Computed values

C₄H₁₄N₂O₁₁S₂U in C2/c, no. 15 by r2SCAN+rVV10 -> energy above hull 96 meV/atom, cohesive energy 4.48 eV/atom, density 3.02 g/cm³, formation energy with spin-orbit coupling -1.055 eV/atom
ordered Cs₀.₅K₀.₅C in Pnma, no. 62 by r²SCAN -> bulk over shear modulus 2.70, longitudinal sound speed 3.14 km/s, transverse sound speed 1.56 km/s, mean sound speed 1.75 km/s, Debye temperature 174 K, minimum lattice thermal conductivity 0.38 W/(m K)
YbCoH₄ in Cmcm, no. 63 by HSE06 -> theoretical gap of one spin 4.26 eV
Ca₃CdON₂ in P4/mmm, no. 123 by r²SCAN -> electron density of states mass 1.7 m_e, effective density of conduction states at 300 K 5.8e+19 per cm³, distance to the next conduction band 2.87 eV, hole mass 0.91 m_e, hole density of states mass 1.6 m_e, effective density of valence states at 300 K 5.2e+19 per cm³